DFT results

When TiV₃B₈ (P6/mmm, no. 191) is calculated with r2SCAN meta-GGA, the absolute ratio of negative- to positive-Grüneisen mode contributions to thermal expansion at 300 K, calculated with r²SCAN is 0.00 % and the mean linear thermal expansion coefficient at 300 K within the full quasi-harmonic approximation (r2SCAN) is 5.8 ppm/K.
When Nb₂SnC MAX phase is calculated with r2SCAN meta-GGA, the absolute ratio of negative- to positive-Grüneisen mode contributions to thermal expansion at 300 K, calculated with r²SCAN is 0.00 % and the mean linear thermal expansion coefficient at 300 K within the full quasi-harmonic approximation (r2SCAN) is 7.9 ppm/K. As measured, it has a linear thermal expansion coefficient of 7.8 10⁻⁶/K (211 MAX phase, polycrystal, dilatometry).